[r²SCAN+rVV10] rhombohedral CdCs₂P₂Rb₂ in R3̄m, #166: unit cell volume (hexagonal axes) = 882.6 Å³, number of atoms in the cell = 21, volume per atom = 42.03 Å³
[r²SCAN+U] monoclinic CuGeMnNaO₄ in P2/c, #13: unit cell volume (Z = 4) = 357.8 Å³
[r²SCAN+rVV10] orthorhombic MgO₆Sn₅ in Pmm2, #25: unit cell volume (Z = 1) = 205.4 Å³, volume per atom = 17.12 Å³
[PET-OMAD-S (machine-learned potential)] orthorhombic PtTa₅ in Cmmm, #65: unit cell volume = 205.2 Å³, number of atoms in the cell = 12
[r²SCAN+rVV10] rhombohedral PtRh₃SbTe₃Y₄ in R3m, #160: unit cell volume (hexagonal axes) = 825.5 Å³, number of atoms in the cell = 36
[PET-MAD-S 1.6 (machine-learned potential)] Hg4Zn4SeS3Te4 in Pm: unit cell volume = 439.5 Å³, number of formula units Z = 1
[HSE06] Ba2SrCaTe4 in Cmmm: unit cell volume = 634.4 Å³, number of formula units Z = 2, volume per atom = 39.65 Å³
[r²SCAN+rVV10] tetragonal AlInP₂ in I4̄2d, #122: unit cell volume = 364.0 Å³, number of atoms in the cell = 16
[r²SCAN] trigonal AcCs₃O₈Sb₂ in P3̄m1, #164: unit cell volume (Z = 1) = 311.1 Å³
[PBEsol] tetragonal Ta₅W in P4/mmm, #123: unit cell volume = 103.6 Å³, number of atoms in the cell = 6
[r²SCAN] Mn2Pt5Co in P3m1: unit cell volume = 118.1 Å³, number of formula units Z = 1
[r²SCAN] tetragonal Ag₂CuSb in P4/mmm, #123: unit cell volume = 71.08 Å³, number of formula units Z = 1, volume per atom = 17.77 Å³